Computed values

Calculations on a Ga dopant on a Sn site in berndtite (S2Sn) [P-3m1, trigonal] with HSE06 yield a triple donor level (3+/2+) above Ev of 0.83 eV and a triple donor level (3+/2+) below Ec of 1.57 eV.
Calculations on C5H6N2OSe [P21/c, monoclinic] with r²SCAN+rVV10 yield a N 2p electron count per atom (filled states) of 3.4, a centre of gravity of the occupied N 2p states with respect to the top of the valence band of -7.03 eV, a Se 4p electron count per atom (filled states) of 4.3 and a centre of gravity of the occupied Se 4p states with respect to the top of the valence band of -1.32 eV.
Calculations on ScInTe3 [Cmc21] with rVV10 yield a minimum optical phonon frequency ω_min at the Γ point (imaginary modes negative) of 31.09 cm^-1.
Calculations on Sb3Si3Zr10 [P-62m, hexagonal] with r2SCAN yield a C11 of 202 GPa, a C12 of 118 GPa, a C13 of 53.4 GPa, a C33 of 239 GPa and a C44 of 42.7 GPa.